Calculated properties

r²SCAN run on orthorhombic CaPdGa4 [Cmcm, No. 63] finished: elastic constant (C11) = 123 GPa, elastic constant (C12) = 40.5 GPa, elastic constant (C13) = 63.6 GPa, elastic constant (C22) = 156 GPa, elastic constant (C23) = 43.8 GPa, elastic constant (C33) = 101 GPa
r²SCAN run on hexagonal Fe7B3 [P63mc, No. 186] finished: elastic constant (C11) = 325 GPa, elastic constant (C12) = 149 GPa, elastic constant (C13) = 158 GPa, elastic constant (C33) = 346 GPa, elastic constant (C44) = 108 GPa
r²SCAN run on SrMg2In [Cmcm] finished: elastic constant (C11) = 55.7 GPa, elastic constant (C12) = 21.2 GPa, elastic constant (C13) = 20.7 GPa, elastic constant (C22) = 61.7 GPa, elastic constant (C23) = 9.5 GPa, elastic constant (C33) = 75.7 GPa
r²SCAN run on orthorhombic BaYAuS3 [Cmcm, No. 63] finished: elastic constant (C44) = 15.6 GPa, elastic constant (C55) = 25.9 GPa, elastic constant (C66) = 37.3 GPa
r²SCAN run on orthorhombic Ba2HfOS3 [Immm, No. 71] finished: elastic constant (C44) = 31.1 GPa, elastic constant (C55) = 16.5 GPa, elastic constant (C66) = 50.6 GPa
r²SCAN run on tetragonal Mg2TiRh3 [P4/mmm, No. 123] finished: elastic constant (C11) = 259 GPa, elastic constant (C12) = 111 GPa, elastic constant (C13) = 99.3 GPa, elastic constant (C33) = 218 GPa, elastic constant (C44) = 75.8 GPa, elastic constant (C66) = 84.5 GPa
r²SCAN run on monoclinic Sr5CrN5 [C2/m, No. 12] finished: elastic constant (C46) = -1.0 GPa
r2SCAN+rVV10 run on triclinic BaAsSe2F [P-1, No. 2] finished: elastic constant (C44) = 10.6 GPa, elastic constant (C55) = 13.9 GPa, elastic constant (C66) = 15.8 GPa, elastic constant (C14) = -2.5 GPa, elastic constant (C15) = 4.3 GPa, elastic constant (C16) = -0.2 GPa